DFT results

YMo5 (P21/c) by r2SCAN → largest atomic moment 0.16 μB, size of the spin polarisation at Fermi level 3 %, lead of parallel spins over the best other order 22 meV per magnetic atom
Ti7Si3 (Im-3m) by r2SCAN → largest atomic moment 0.81 μB, magnetisation 0.23 T, size of the spin polarisation at Fermi level 10 %, lead of parallel spins over the best other order 58 meV per magnetic atom
Zr$_{3}$Cu$_{2}$Ce$_{16}$O$_{40}$ (P-4, #81) by r2SCAN → largest atomic moment 0.57 μB, magnetisation 0.00 T, lead of parallel spins over the best other order -9 meV per magnetic atom
MgNb (Pm-3m) by r2SCAN (remark: the magnetic order is undecided) → largest atomic moment 0.61 μB, magnetisation 0.00 T, size of the spin polarisation at Fermi level 0.00 %, lead of parallel spins over the best other order -2 meV per magnetic atom
Co$_{2}$Na$_{4}$Cs$_{2}$O$_{5}$ (P4$_{2}$/mnm, #136) by r2SCAN+rVV10 → largest atomic moment 2.21 μB, magnetisation 0.00 T, lead of parallel spins over the best other order -103 meV per magnetic atom
CaMn6SiO12 (I41/acd) by r2SCAN+U → largest atomic moment 3.43 μB, magnetisation 1.31 T, lead of parallel spins over the best other order 19 meV per magnetic atom
Ti6Ta2O (I4/mmm) by r2SCAN → largest atomic moment 0.31 μB, magnetisation 0.16 T, size of the spin polarisation at Fermi level 21 %, lead of parallel spins over the best other order 6 meV per magnetic atom
Ru$_{5}$Co$_{2}$ (Cmcm, #63) by r2SCAN (remark: the magnetic order is undecided) → largest atomic moment 2.07 μB, magnetisation 0.50 T, size of the spin polarisation at Fermi level 22 %, lead of parallel spins over the best other order 0.0 meV per magnetic atom
Bi$_{2}$VLu (P-3m1, #164) by r2SCAN+rVV10 (remark: the magnetic order is undecided) → largest atomic moment 2.36 μB, magnetisation 0.00 T, size of the spin polarisation at Fermi level 0.00 %, lead of parallel spins over the best other order -2 meV per magnetic atom
RuCa$_{2}$O$_{5}$ (P2$_{1}$2$_{1}$2$_{1}$, #19) by r2SCAN (remark: the magnetic order is undecided) → largest atomic moment 0.95 μB, magnetisation 0.23 T, lead of parallel spins over the best other order 0.0 meV per magnetic atom
Na3CaFe2(PO4)3 (C2/c) by r2SCAN+U → largest atomic moment 3.44 μB, magnetisation 0.00 T, lead of parallel spins over the best other order -4 meV per magnetic atom
GaNi$_{3}$FeGe$_{3}$ (Pm, #6) by PBEsol → largest atomic moment 0.91 μB, magnetisation 0.00 T, size of the spin polarisation at Fermi level 0.00 %, lead of parallel spins over the best other order -5 meV per magnetic atom